DFT-LDA run on Ta3Mo intermetallic (space group #123) finished: unit-cell volume = 66.19 Å³, number of atoms in the cell = 4, volume per atom = 16.55 Å³
PET-MAD-S 1.6 (machine-learned potential) run on Ti2Ga3 intermetallic (space group #83) finished: unit-cell volume = 155.4 Å³, number of formula units Z = 2
r2SCAN+rVV10 run on lanthanum selenide La2Se3 (space group #164) finished: unit-cell volume = 149.5 Å³, number of atoms in the cell = 5
N12 run on Zn3CdS3Se (space group #8) finished: unit-cell volume = 341.6 Å³, number of formula units Z = 2
r2SCAN+U run on Lu2Ge2O7 (space group #12) finished: unit-cell volume (22 atoms) = 298.5 Å³
optB88-vdW run on Cr3Si-type AlNb3 finished: unit-cell volume = 139.8 Å³, number of atoms in the cell = 8, volume per atom = 17.47 Å³
r2SCAN+rVV10 run on PbPoB2O6 (space group #148) finished: unit-cell volume (hexagonal axes, 30 atoms) = 396.6 Å³
GGA-PBEsol run on GaB4N3P2 (space group #160) finished: unit-cell volume (hexagonal axes, 30 atoms) = 277.6 Å³
GGA-PBEsol run on HfGeN2O (space group #107) finished: unit-cell volume = 152.0 Å³, number of atoms in the cell = 10
r2SCAN+rVV10 run on bismuth arsenide Bi2As (space group #74) finished: unit-cell volume (12 atoms) = 379.7 Å³
r²SCAN run on Cd2SiS4 (space group #62) finished: unit-cell volume = 619.4 Å³, number of atoms in the cell = 28
r²SCAN run on Ti2CS (space group #194) finished: unit-cell volume (8 atoms) = 99.68 Å³